First-principles data

1. B14 Ba4 O31 Pb2 Zn4 (P1): r²SCAN shifted to the HSE06 gap onset of direct absorption at 1 per μm 5.10 eV, calculated onset above band gap 0.17 eV, onset of direct absorption at 10 per μm 5.25 eV, direct absorption at 589 nm 0.00 per μm, efficiency of an ideal solar cell 0.5 μm thick by direct absorption 0.0 %